Simulation summary

Q: What does revPBE give for rock-salt scandium(III) nitride?
A: The volume of the unit cell is 93.04 Å³ and the number of atoms in the cell is 8.